DFT results

| Compound | Space group | System | Functional | Remark | Result |
|---|---|---|---|---|---|
| CdZn5Se2Te4 | P3m1 | - | r2SCAN | - | lowest optical phonon at the zone centre (negative if imaginary) 24.36 cm⁻¹; mean lattice thermal conductivity at 300 K 6.550 W/(m K); lattice thermal conductivity across the c axis at 300 K 7.307 W/(m K); mean lattice thermal conductivity at 300 K with a single isotope of each element 6.743 W/(m K) |
| B2 ScRu | Pm-3m | (110) surface, ending in ScRu over ScRu | r2SCAN | - | surface energy 2.04 J/m² |
| alpha-HC(NH2)2SnI3 | Amm2 | - | r2SCAN | - | powder d 65.8 pm/V; largest d with pump and harmonic polarised alike 84.5 pm/V; Miller ratio 0.408 pm/V |
| CdZnSnSe4 | I-4 | - | mBEEF | - | volume 28.5 Å³ per atom |
| Ca2Ga4Se5S3 | P1 | - | r2SCAN | - | static permittivity 11.9 |
| LaNi3Ir2 | P6/mmm | - | r2SCAN | - | energy of formation -0.40 eV per atom |
| VSiP | C2/m | - | r2SCAN | - | mean Bader charge (V) 1.01 e; mean Bader charge (Si) -0.19 e; mean Bader charge (P) -0.82 e |
| Fe3Pd4Cu | P4/mmm | - | r2SCAN | - | reflectance (450 nm) 59 %; reflectance (550 nm) 61 %; reflectance (633 nm) 62 %; reflectance (650 nm) 62 % |
| Ti8VGe2 | C2/m | - | r2SCAN | - | mean Bader basin volume (Ti) 14.3 Å³; mean Bader basin volume (V) 20.3 Å³; mean Bader basin volume (Ge) 24.3 Å³ |
| ordered ZnSe0.5Te0.5 | P-4m2 | +0.5% [001] uniaxial strain | r2SCAN | - | energy relative to the unstrained cell 0.104 meV/atom; uniaxial stress, positive in tension 0.233 GPa |
| CaHfTeO6 | P-31c | - | r2SCAN | - | field gradient Vzz (Ca) -0.063 ×10²¹ V/m²; field gradient's asymmetry (Ca) 0.00; quadrupole coupling size (Ca) 0.062 MHz; highest NQR line (Ca) 0.013 MHz; field gradient Vzz (Hf) 21.9 ×10²¹ V/m²; field gradient's asymmetry (Hf) 0.00 |
| ordered In0.125Ga0.875As | F-43m | As on the In site | r²SCAN with HSE06 band edges | further charges may be stable | transition level above valence band (+2/+1) 0.44 eV; transition level below conduction band (+2/+1) 0.62 eV |
| Ta2NbSi2 | P4/mbm | - | r2SCAN | - | calculated band gap with spin-orbit coupling 0.00 eV |
| ordered Cd0.2Zn0.8O | I-4m2 | Li incorporated on the Cd sublattice | DD-RSH-CAM | further charges may be stable | transition level above valence band (0/-1) 1.17 eV; transition level below conduction band (0/-1) 1.74 eV |
| CdGa2SnAs4 | I-42m | - | PBEsol | - | lowest optical phonon at the zone centre (negative if imaginary) 54.20 cm⁻¹; mean lattice thermal conductivity at 300 K 10.22 W/(m K); lattice thermal conductivity across the c axis at 300 K 10.34 W/(m K); lattice thermal conductivity along the c axis at 300 K 9.975 W/(m K); mean lattice thermal conductivity at 300 K with a single isotope of each element 10.40 W/(m K) |
| CsK2F3 | P-3m1 | - | r2SCAN | - | mean Bader basin volume (Cs) 33.2 Å³; mean Bader basin volume (K) 20.1 Å³; mean Bader basin volume (F) 18.3 Å³ |
| Cu4GeS4 | P21/c | - | HSE06 | - | calculated band gap 1.38 eV |
| FeCoPd4 | C2/m | - | r2SCAN | - | calculated band gap 0.00 eV |
| GaMo4Se4S4 | F-43m | - | r2SCAN | - | effective density of valence states at 300 K 5.5e+20 per cm³; distance to the next valence band of its spin 0.04 eV; distance to the valence top of the other spin 0.10 eV |
| Sr2Ni16Al | R3m | - | r2SCAN | - | volume 12.9 Å³ per atom |
| GeVTe3 | R-3 | - | r²SCAN+rVV10 | - | net moment 0.00 μB per atom |
| Na(110) on a ZrO2(100) (polar orthorhombic hafnia type) substrate | - | - | r²SCAN+rVV10 with HSE06 band edges | - | electron barrier 0.819 eV |
| YMnSi | Pnma | - | r2SCAN | - | electrons per atom (filled shells, Y 4d) 2.2; band centre from the Fermi level (filled shells, Y 4d) -2.23 eV; electrons per atom (filled shells, Mn 3d) 5.6; band centre from the Fermi level (filled shells, Mn 3d) -3.05 eV; electrons per atom (filled shells, Si 3p) 3.4; band centre from the Fermi level (filled shells, Si 3p) -2.67 eV |
| Mg3Se2S | Immm | T = 300 K | r2SCAN | - | frequency below which heat is carried in 100 nm grains (50%) 90 cm-1; frequency below which heat is carried in 100 nm grains (90%) 207 cm-1 |
| LiVOsGe | F-43m | - | HSE06 | - | calculated band gap 0.88 eV |
| BaMgIrO6 | P312 | - | r2SCAN | - | elastic constant (C11) 142 GPa; elastic constant (C12) 73.2 GPa; elastic constant (C13) 45.6 GPa; elastic constant (C33) 81.0 GPa; elastic constant (C44) 28.8 GPa; elastic constant (C15) -15.2 GPa |
| LaPdAuSn | P-6m2 | - | r2SCAN | - | absorption of a small sphere in water (400 to 700 nm) 21 μm²/μm³; absorption of a small sphere in water (700 to 1350 nm) 7.9 μm²/μm³ |
| Hf2CrMn3 | R-3m | - | r2SCAN | - | calculated band gap with spin-orbit coupling 0.00 eV |
| Ag2ZnCl4 | Aem2 | - | SevenNet-0 (machine-learned potential) | - | highest zone-centre vibration of the computed cell 268.2 cm⁻¹; energy relative to the I-4 order 24.18 meV/atom |
| Bi2ZnTiO6 | Cm | - | r²SCAN+SOC | - | undoped conductivity over relaxation time (best conducting, 900 K) 0.0013 ×10¹⁸ per Ω m s; undoped conductivity over relaxation time (second, 900 K) 0.0011 ×10¹⁸ per Ω m s; undoped conductivity over relaxation time (third, 900 K) 0.00069 ×10¹⁸ per Ω m s |
| Li7Fe4Co4As8 | Pmm2 | double counting: fixed, kelvin: 600 | PBEsol+DMFT at 600 K with a fixed double counting, paramagnetic | - | paramagnet's gap by DMFT 0.0 eV; mass enhancement by DMFT 1.60; electronic heat capacity coefficient γ by DMFT, per formula unit 34.2 mJ/(mol K²); paramagnet's largest lasting local moment along one axis by DMFT 0.70 μB; largest instantaneous local moment along one axis by DMFT 1.99 μB |
| Na2CdSiS4 | I-4 | - | r²SCAN shifted to the HSE06 gap | - | refractive index at long wavelengths 2.03; electronic permittivity 4.14; refractive index at 589 nm 2.11; birefringence at long wavelengths 0.028; birefringence at 589 nm 0.025; Abbe number 20 |